Computed values

r2SCAN meta-GGA run on RbLaF4 in Pnma finished: single-crystal elastic constant C11 = 98.1 GPa, single-crystal elastic constant C12 = 48.0 GPa, single-crystal elastic constant C13 = 44.8 GPa, single-crystal elastic constant C22 = 120 GPa, single-crystal elastic constant C23 = 34.1 GPa, single-crystal elastic constant C33 = 74.7 GPa
r2SCAN meta-GGA run on YbMgSi in Pnma finished: single-crystal elastic constant C11 = 109 GPa, single-crystal elastic constant C12 = 29.9 GPa, single-crystal elastic constant C13 = 24.7 GPa, single-crystal elastic constant C22 = 116 GPa, single-crystal elastic constant C23 = 45.2 GPa, single-crystal elastic constant C33 = 99.8 GPa
r2SCAN meta-GGA run on Pd4AgAu3 in P2/m finished: single-crystal elastic constant C46 = -2.5 GPa
r2SCAN meta-GGA run on Cu2Au5Ga in I4/mmm finished: single-crystal elastic constant C11 = 175 GPa, single-crystal elastic constant C12 = 130 GPa, single-crystal elastic constant C13 = 139 GPa, single-crystal elastic constant C33 = 164 GPa, single-crystal elastic constant C44 = 41.0 GPa, single-crystal elastic constant C66 = 21.9 GPa
r2SCAN meta-GGA run on SrAu2Al3 in C2/m finished: single-crystal elastic constant C11 = 150 GPa, single-crystal elastic constant C12 = 60.0 GPa, single-crystal elastic constant C13 = 51.5 GPa, single-crystal elastic constant C22 = 146 GPa, single-crystal elastic constant C23 = 64.4 GPa, single-crystal elastic constant C33 = 126 GPa
r2SCAN meta-GGA run on LaNi3ZnAl in P2/m finished: single-crystal elastic constant C44 = 49.3 GPa, single-crystal elastic constant C55 = 40.6 GPa, single-crystal elastic constant C66 = 59.7 GPa, single-crystal elastic constant C15 = 11.7 GPa, single-crystal elastic constant C25 = -12.7 GPa, single-crystal elastic constant C35 = -1.5 GPa
r2SCAN meta-GGA run on Zr2MnIr2CuAl2 in P-4m2 finished: single-crystal elastic constant C11 = 248 GPa, single-crystal elastic constant C12 = 100 GPa, single-crystal elastic constant C13 = 151 GPa, single-crystal elastic constant C33 = 196 GPa, single-crystal elastic constant C44 = 69.7 GPa, single-crystal elastic constant C66 = 27.2 GPa
r2SCAN meta-GGA run on MnFe in Pmmn finished: single-crystal elastic constant C44 = 48.8 GPa, single-crystal elastic constant C55 = 123 GPa, single-crystal elastic constant C66 = 137 GPa